Calculated properties

r2SCAN+rVV10 predicts that C₁₆H₂₄N₆O₈ (P-1, #2) has an average Bader charge of C of 0.59 e, an average Bader charge of H of 0.25 e, an average Bader charge of O of -1.26 e and an average Bader charge of N of -0.89 e.